Simulation summary

crystal, symmetry, method, remark, total magnetic moment per formula unit [μB]
CrTi3S8, R-3m, r²SCAN+rVV10, -, 0.00
V2O3, Ibca, r²SCAN+U, -, 0.00
VRu4Ge3, Im-3m, r2SCAN, -, 0.68
Ba2InF7, Pna21, r2SCAN, -, 0.00
Sm2PdO4, P21/c, r²SCANh, 4f moments left out, 0.00
MnAu7, Fm-3m, r2SCAN, -, 0.00
AgAu2In3O6, C2/m, r²SCAN+rVV10, -, 0.00
Ag7Hg4AlSn3TcTe8Se8, P1, r²SCAN+rVV10, -, 0.00
CrTiN, P4/nmm, r2SCAN, -, 0.00
Co4NiAl5, P4/m, PBEsol, -, 0.00
KCu4Sb2, R-3m, r²SCAN+rVV10, -, 0.00
Ca3Pt2Zn2P4, P-3m1, r2SCAN, -, 0.00